First-principles data

According to the Boltzmann equation for a metal (on r²SCAN's electron-phonon coupling, with PBEsol's spin-orbit correction), TaB (Cmcm, orthorhombic) has an electron mean free path at 300 K of 16.5 nm, an intrinsic (phonon-limited) resistivity ρ at 300 K of 11.14 uOhm cm, a r2SCAN resistivity of a square wire of width 8 nm at 300 K, including any spin-orbit correction of 26.0 uOhm cm, a r2SCAN Drude scattering time τ of electrons at 300 K, including any SOC correction of 21.0 fs, a resistivity anisotropy ρ_max/ρ_min (r2SCAN, with any spin-orbit correction) of 1.48 and a r2SCAN electron-phonon resistivity at 300 K in the lowest-resistivity direction, including any SOC correction of 9.93 uOhm cm. In experiments on TaB (Cmcm), the resistivity is 100 μΩ cm (293 K).

At the phonons alone in PBEsol, at 300 K level, Mg2HfIr2Ag (P4/mmm) shows an electron mean free path at 300 K of 20.7 nm.